Simulation summary

At the SevenNet-l3i5 (machine-learned potential) level, zinc-blende scandium nitride in F-43m shows a unit cell volume of 117.3 Å³ and a number of atoms in the cell of 8. According to HSE06, ScMn2 in Fd-3m (remark: doubtful: the cell isn't fully relaxed) has a unit cell volume (24 atoms) of 356.3 Å³. According to PBEsol, BaSr3Ca4Sb4 in Amm2 has a unit cell volume (24 atoms) of 816.8 Å³. According to r2SCAN, Ca2YZn3 in P4/mmm has a conventional cell volume (Z = 1) of 142.4 Å³ and a volume per atom of 23.73 Å³. At the r2SCAN level, HgZn3Te4 in P3m1 shows a unit-cell volume of 240.5 Å³ and a number of formula units Z of 1. According to r2SCAN, RbYS2 in R3m has a cell volume (hexagonal axes) of 330.3 Å³, a number of atoms in the cell of 12 and a volume per atom of 27.52 Å³. According to optB86b-vdW, Cs2TlAgBr6 in Fm-3m has a unit cell volume (Z = 4) of 1368 Å³. At the rev-vdW-DF2 level, B6N5As in R32 shows a volume of the unit cell (hexagonal axes) of 366.4 Å³ and a number of atoms in the cell of 36. At the r2SCAN level, CaAl2SiP in P3m1 shows a cell volume (5 atoms) of 101.6 Å³. According to PBE0, Mg2GeSe4 in Fd-3m has a unit-cell volume of 1275 Å³ and a number of formula units Z of 8. According to HSE06, NaCd3SeI5 in Cm has a volume of the conventional unit cell of 837.0 Å³ and a number of atoms in the cell of 20. According to r2SCAN+rVV10, B2SeS2 in Cc has a volume of the conventional unit cell (20 atoms) of 297.4 Å³.